First-principles data

| Formula | Space group | Functional | Photon energy hν at the 1 per micron onset of direct absorption [eV] | Computed blueshift of the absorption onset from the bandgap [eV] | Photon energy hν at the 10 per micron onset of direct absorption [eV] | Absorption coefficient at 589 nm from direct transitions [per μm] | η_max of an ideal 0.5 μm thick solar cell (direct transitions only) [%] |
|---|---|---|---|---|---|---|---|
| C₁₀H₁₀BrNO₃S | P1̄ | r2SCAN+rVV10 shifted to the HSE06 gap | 3.41 | 0.07 | 3.51 | 0.00 | 1.5 |
| MgCoSi₂O₆ orthopyroxene | - | r2SCAN+U shifted to the HSE06 gap | 4.97 | 0.06 | 6.62 | 0.00 | 0.0 |
| Ac₂ZnMnO₆ | C2/m | r2SCAN+U shifted to the HSE06 gap | 3.83 | 0.68 | 3.90 | 0.00 | 0.2 |
| C16H12N2O5Zn | P21 | r2SCAN+rVV10 shifted to the HSE06 gap | 3.63 | 0.00 | 3.92 | 0.00 | 0.8 |
| NaLi₂InBr₆ | R3 | r2SCAN+rVV10 shifted to the HSE06 gap | 3.89 | 0.03 | 4.19 | 0.00 | 0.1 |
| FrLiMgTe₂ | I4̄m2 | r2SCAN+rVV10 shifted to the HSE06 gap | 3.21 | 0.04 | 4.05 | 0.00 | 2.7 |
| K2NaMoO3F3 | P42nm | r2SCAN shifted to the HSE06 gap | 4.65 | 0.00 | 4.65 | 0.00 | 0.0 |